Calculated properties

Mo3Ta2N5 (P-6m2, hexagonal) by r2SCAN+D3(BJ)-ATM → formation energy -0.78 eV per atom
AlInMgTe4 (I-4, tetragonal) by DFT-LDA → formation energy -0.50 eV per atom
Sn5SbTe4 (I4/mmm) by r2SCAN+rVV10 → shear modulus 26.0 GPa, Young's modulus 66.1 GPa, Poisson ratio 0.27, density 6.59 g/cm³, hydrostatic bulk modulus 47.9 GPa, universal anisotropy index 2.9
bilayer with Mo0.75W0.25S2 on top of MoTe2 by r2SCAN+rVV10 → binding energy 17.51 meV/Å², spacing 3.644 Å, interface dipole 0.105 eV
Pt4Rh4Cr (I4/mmm, tetragonal) by r2SCAN + SOC → magnetic anisotropy constant 3.24 MJ/m³, magnetic anisotropy energy 2.6 meV per magnetic atom
AlPSe3 (R3, rhombohedral) by rVV10 → lowest optical phonon at the zone centre (negative if imaginary) 85.47 cm⁻¹
BiYO4 (I4_1/a, tetragonal), free holes by HSE06 + SOC → Seebeck coefficient at 900 K (doping 1e+18 per cm³) 901 μV/K, Seebeck coefficient at 900 K (doping 1e+19 per cm³) 703 μV/K, Seebeck coefficient at 900 K (doping 1e+20 per cm³) 504 μV/K, Seebeck coefficient at 900 K (doping 1e+21 per cm³) 306 μV/K
InNa2K3Br6 (C2/m, monoclinic) by r2SCAN+rVV10 → electron effective mass 0.90 electron masses
MgCr2O2(PO4)2 (P1) by r2SCAN+U → bulk modulus 120 GPa
ScY3Sr3S8 (R-3m, rhombohedral) by r2SCAN meta-GGA → elastic constant (C11) 122 GPa, elastic constant (C12) 33.7 GPa, elastic constant (C13) 43.4 GPa, elastic constant (C33) 107 GPa, elastic constant (C44) 50.9 GPa, elastic constant (C14) -17.1 GPa
Ti2FeSbO8 (C2/m, monoclinic) by r2SCAN+U → formation energy -2.49 eV per atom
silicon monosulfide (SiS) (Cmc2_1, orthorhombic) by r2SCAN+rVV10 → spontaneous polarisation 0.8 μC/cm², switching barrier upper bound 0.1 meV/atom, polar well depth upper bound 0.1 meV/atom, non-polar reference's energy above the crystal 0.1 meV/atom